{"formula": "Co3PdSi8", "sg": "C2/m", "xc": "GFN1-xTB (tight binding)", "unit cell volume (Z = 2) [Å³]": 346.2}
{"formula": "Mg3BrCl5", "sg": "P63cm", "xc": "r²SCAN+rVV10", "unit cell volume (18 atoms) [Å³]": 413.5}
{"formula": "K6BiSb", "sg": "Fm-3m", "xc": "r2SCAN", "unit cell volume (32 atoms) [Å³]": 1307}
{"formula": "hexagonal GeSe", "xc": "r²SCAN+D4", "unit cell volume (Z = 4) [Å³]": 191.6}
{"formula": "Rh2CuAl3", "sg": "P2/m", "xc": "PBEsol", "unit cell volume (Z = 1) [Å³]": 78.73, "volume per atom [Å³]": 13.12}
{"formula": "BaAgAuF6", "sg": "C2", "xc": "r²SCAN+D3(BJ)-ATM", "unit cell volume (18 atoms) [Å³]": 306.7, "volume per atom [Å³]": 17.04}
{"formula": "Sr3SnS", "sg": "Pm-3m", "xc": "MS2", "unit cell volume [Å³]": 179.6, "number of formula units Z": 1, "volume per atom [Å³]": 35.92}
{"formula": "BaPbZr2O6", "sg": "Pmm2", "xc": "PBEsol", "unit cell volume [Å³]": 145.1, "number of atoms in the cell": 10}